Crystal & Symmetry & System & Method & Remark & Result \\
\hline
rhombohedral CsBeBr$_{3}$ & R3m, No. 160 & neutral Cu interstitial defect (Cu$_{\mathrm{i}}$), calculated in a cell of 35 atoms & PBEsol & - & net spin moment of the cell 1 μB; largest spin moment on one atom 0.147 μB \\
hexagonal ordered Ge$_{1.5}$Si$_{1.5}$N$_{4}$ & P$\bar{6}$, No. 174 & neutral F interstitial defect (F$_{\mathrm{i}}$), calculated in a cell of 28 atoms & LAK & - & net spin moment of the cell 0.918 μB; largest spin moment on one atom 0.409 μB \\
delafossite AgInO2 & R-3m & Nb substituting for Ag, 1 in 7 & PBEsol & doubtful: the moment doesn't fit the electron count, so bands are partly filled on this k-mesh & net spin moment of the cell 2.572 μB; largest spin moment on one atom 0.866 μB \\
L12 VPd$_{3}$ & - & Ag-on-vanadium substitution (Ag$_{\mathrm{V}}$), 1 in every 8 substituted & r2SCAN+D3(BJ)-ATM & doubtful & net spin moment of the cell 9.086 μB \\
Cu2ZnSnS4 & I-42m & Nb substituting for Sn, 1 in 4 & LDA & doubtful & net spin moment of the cell 0.476 μB; largest spin moment on one atom 0.274 μB \\
orthorhombic SrSeO$_{3}$ & Pnma, No. 62 & Sb-on-Se substitution (SbSe), 12.5% Sb-doped & PBEsol & doubtful & net spin moment of the cell 0.333 μB; largest spin moment on one atom 0.058 μB \\
beta-GaSe & - & Be-on-Ga substitution (BeGa), 1 in every 16 substituted & rev-vdW-DF2 & doubtful & net spin moment of the cell 0.170 μB; largest spin moment on one atom 0.013 μB \\
MnHfF6 & Fm-3m & Ta substituting for Hf, 1 in 4 & PBEsol & - & net spin moment of the cell 19 μB; largest spin moment on one atom 4.366 μB \\
trigonal Al$_{6}$N$_{5}$P & P31m, No. 157 & Ge-on-P substitution (GeP), 1 in every 6 substituted & r2SCAN & - & net spin moment of the cell 1 μB; largest spin moment on one atom 0.265 μB \\
monoclinic NbCr$_{2}$Se$_{6}$ & C2/m, No. 12 & neutral Cr vacancy (VCr), calculated in a cell of 27 atoms & HSE06 & - & net spin moment of the cell 13.52 μB; largest spin moment on one atom 3.094 μB \\
tetragonal IrNi$_{6}$Cu & P4/mmm, No. 123 & Fe-on-Ni substitution (FeNi) (next to 4 Ir and 8 Ni), 1 in every 24 substituted & PBEsol & doubtful & net spin moment of the cell 13.16 μB \\
3R β-CuCNS & R3m, No. 160 & vanadium-on-Cu substitution, 25% V-doped & r2SCAN & - & net spin moment of the cell 4 μB \\
InAl2P3 & P3m1 & Zn substituting for Al (site 4 of 4), 1 in 16 & r2SCAN & doubtful: the moment doesn't fit the electron count, so bands are partly filled on this k-mesh & net spin moment of the cell 0.555 μB; largest spin moment on one atom 0.062 μB \\